Calculated properties

Formula & Symmetry & Method & Result \\
\hline
Zn4InGaO7 & P63/mmc & r2SCAN & square root of the per-axis mean-square displacement (MSD) of Zn at 298 K 0.082 Å; square root of the per-axis mean-square displacement (MSD) of In at 298 K 0.069 Å; square root of the per-axis mean-square displacement (MSD) of Ga at 298 K 0.068 Å; square root of the per-axis mean-square displacement (MSD) of O at 298 K 0.079 Å \\
ZnScInS4 & Imma & r2SCAN & square root of the per-axis mean-square displacement (MSD) of Zn at 298 K 0.102 Å; square root of the per-axis mean-square displacement (MSD) of Sc at 298 K 0.096 Å; square root of the per-axis mean-square displacement (MSD) of In at 298 K 0.102 Å; square root of the per-axis mean-square displacement (MSD) of S at 298 K 0.091 Å \\
GaCa2SbO6 & P21/c & r2SCAN & square root of the per-axis mean-square displacement (MSD) of Ca at 298 K 0.079 Å; square root of the per-axis mean-square displacement (MSD) of Ga at 298 K 0.060 Å; square root of the per-axis mean-square displacement (MSD) of Sb at 298 K 0.051 Å; square root of the per-axis mean-square displacement (MSD) of O at 298 K 0.078 Å \\
Ni2In-type GaPtMn & - & r2SCAN & square root of the per-axis mean-square displacement (MSD) of Mn at 298 K 0.087 Å; square root of the per-axis mean-square displacement (MSD) of Pt at 298 K 0.084 Å; square root of the per-axis mean-square displacement (MSD) of Ga at 298 K 0.094 Å \\
TiGeO4 & P21/c & r2SCAN & square root of the per-axis mean-square displacement (MSD) of Ti at 298 K 0.076 Å; square root of the per-axis mean-square displacement (MSD) of Ge at 298 K 0.057 Å; square root of the per-axis mean-square displacement (MSD) of O at 298 K 0.066 Å \\
FeSO4 & Pnma & r²SCAN+U & square root of the per-axis mean-square displacement (MSD) of Fe at 298 K 0.091 Å; square root of the per-axis mean-square displacement (MSD) of S at 298 K 0.075 Å; square root of the per-axis mean-square displacement (MSD) of O at 298 K 0.100 Å \\
thiospinel CoNi2S4 & Fd-3m & r2SCAN & square root of the per-axis mean-square displacement (MSD) of Ni at 298 K 0.072 Å; square root of the per-axis mean-square displacement (MSD) of Co at 298 K 0.076 Å; square root of the per-axis mean-square displacement (MSD) of S at 298 K 0.078 Å \\
Sr2NiSe3O9 & P-1 & r²SCAN+U & square root of the per-axis mean-square displacement (MSD) of Sr at 298 K 0.101 Å; square root of the per-axis mean-square displacement (MSD) of Ni at 298 K 0.090 Å; square root of the per-axis mean-square displacement (MSD) of Se at 298 K 0.092 Å; square root of the per-axis mean-square displacement (MSD) of O at 298 K 0.120 Å \\